DFT results

At the r2SCAN+rVV10 level, amorphous Zn65Ga35 oxide (remark: a learned potential made the glass) shows a vibrational entropy (300 K) of 2.66 k_B per atom and a ZPVE of 62.8 meV atom⁻¹.
According to DFT-r2SCAN, La₃AgAl₃Si₂ (P-62m) has an E above hull of 82 meV atom⁻¹, an atomization energy per atom of 4.42 eV per atom, a Fermi-level density of states of 0.47 per eV per atom, a bare electronic specific heat coefficient γ of 9.90 mJ/(mol K²) and a ρ_calc of 5.34 g/cm³.
According to DFT-r2SCAN, GdSF (P4/nmm) has a vibrational entropy S_vib at T = 50 K of 6.3 J/(mol K), a vibrational entropy S_vib at T = 100 K of 23.7 J/(mol K), a vibrational entropy S_vib at T = 200 K of 58.5 J/(mol K), a vibrational entropy S_vib at T = 298 K of 84.3 J/(mol K), a vibrational entropy S_vib at T = 600 K of 134.1 J/(mol K) and a vibrational entropy S_vib at T = 1000 K of 171.6 J/(mol K).
According to r2SCAN+DMFT at 600 K with a fixed double counting, V₂PtN (P6₃/mmc) has a minimum of the magnetic-ion character at the VBM and at the CBM (DMFT, 0 if gapless or if the gap is set by a wide band) of 0.00 % and an electronic heat capacity coefficient by DMFT of 7.48 mJ/(mol K²).
According to DFT-r2SCAN, NdZn5 (P6/mmm) has an isochoric molar heat capacity at 50 K of 58.8 J/(mol K), an isochoric molar heat capacity at 100 K of 111.0 J/(mol K), an isochoric molar heat capacity at 200 K of 138.0 J/(mol K), an isochoric molar heat capacity at 298 K of 144.0 J/(mol K), an isochoric molar heat capacity at 600 K of 148.2 J/(mol K) and an isochoric molar heat capacity at 1000 K of 149.4 J/(mol K).
At the DFT-r2SCAN level, Sr5NbN5 (Pbcm) shows a vibrational entropy S_vib at T = 50 K of 26 J/(mol K), a vibrational entropy S_vib at T = 100 K of 91 J/(mol K), a vibrational entropy S_vib at T = 200 K of 208 J/(mol K), a vibrational entropy S_vib at T = 298 K of 296 J/(mol K), a vibrational entropy S_vib at T = 600 K of 471 J/(mol K) and a vibrational entropy S_vib at T = 1000 K of 606 J/(mol K).
According to DFT-r2SCAN, FeCu4ZnAl2 (P4/mmm) has an E above hull of 75 meV atom⁻¹, an atomization energy per atom of 3.75 eV per atom, a Fermi-level density of states of 0.22 per eV per atom, a bare electronic specific heat coefficient γ of 4.16 mJ/(mol K²) and a ρ_calc of 7.13 g/cm³.
At the DFT-r2SCAN level, LiCu₂AsS₄ (I-42m) shows a vibrational entropy S_vib at T = 50 K of 24.8 J/(mol K), a vibrational entropy S_vib at T = 100 K of 75.2 J/(mol K), a vibrational entropy S_vib at T = 200 K of 165.6 J/(mol K), a vibrational entropy S_vib at T = 298 K of 233.6 J/(mol K), a vibrational entropy S_vib at T = 600 K of 364.8 J/(mol K) and a vibrational entropy S_vib at T = 1000 K of 464.8 J/(mol K).
According to r2SCAN+rVV10, amorphous Hf61Ta31Ba8 oxide (remark: a learned potential made the glass) has a vibrational entropy (300 K) of 2.49 k_B per atom and a ZPVE of 68.2 meV atom⁻¹.
At the DFT-r2SCAN level, CoTi₄Se₈ (C2/m) shows an E above hull of 0.0 meV atom⁻¹, an atomization energy per atom of 4.56 eV per atom, a Fermi-level density of states of 0.35 per eV per atom, a bare electronic specific heat coefficient γ of 10.7 mJ/(mol K²) and a ρ_calc of 5.51 g/cm³.
At the DFT-r2SCAN level, Ta₆Mo₅Fe (Immm) shows an E above hull of 25 meV atom⁻¹, an atomization energy per atom of 6.87 eV per atom, a Fermi-level density of states of 0.56 per eV per atom, a bare electronic specific heat coefficient γ of 16.0 mJ/(mol K²), a ρ_calc of 13.77 g/cm³ and a DFT+SOC formation energy of -0.163 eV per atom.
According to r2SCAN+rVV10, non-crystalline Ga₀.₃₇Mg₀.₂₉In₀.₂₈Sn₀.₀₆O₁.₃₉ (remark: a learned potential made the glass) has a vibrational entropy (300 K) of 2.35 k_B per atom and a ZPVE of 67.7 meV atom⁻¹.
According to DFT-r2SCAN, Ta₆NbW (Cmmm) has an E above hull of 20 meV atom⁻¹, an atomization energy per atom of 7.78 eV per atom, a Fermi-level density of states of 1.15 per eV per atom, a bare electronic specific heat coefficient γ of 21.76 mJ/(mol K²), a ρ_calc of 15.96 g/cm³ and a DFT+SOC formation energy of -0.016 eV per atom.
Experimentally, InS (Pnnm) has a heat capacity of 48.1 J/(mol K) (298 K). At the r2SCAN+rVV10 level, InS (R3m) shows an isochoric molar heat capacity at 50 K of 20.4 J/(mol K), an isochoric molar heat capacity at 100 K of 34.4 J/(mol K), an isochoric molar heat capacity at 200 K of 44.6 J/(mol K), an isochoric molar heat capacity at 298 K of 47.4 J/(mol K), an isochoric molar heat capacity at 600 K of 49.2 J/(mol K) and an isochoric molar heat capacity at 1000 K of 49.6 J/(mol K).
As measured, Gd2Hf2O7 (Fd-3m) has a melting point of 2440 °C (pyrochlore, congruent). At the PET-OMat corrected by r2SCAN, by thermodynamic integration level, Gd2Hf2O7 (Fd-3m) shows a ΔH_fus (DFT-corrected potential) of 224 kJ/mol, a volume change on melting (DFT-corrected potential) of 5.3 % and a melting point of 2460 K.
According to DFT-r2SCAN, Ca₂PtAu (Fm-3m) has a minimum optical phonon frequency ω_min at the Γ point (imaginary modes negative) of 52.28 cm-1, a coefficient of linear expansion at room temperature averaged over the three principal axes of 18.27 10⁻⁶/K, a Grüneisen coefficient at a temperature of 300 K of 1.983, a C_P(T = 300 K) of 100.88 J/(mol K) and an entropy at 298.15 K of 181.88 J/(mol K).